First-principles data

We ran PET-OMAD-S (machine-learned potential) on Hf2Mg3Pd6Zr (Immm, no. 71) and found that its unit-cell volume is 402.6 Å³ and its number of formula units Z is 2.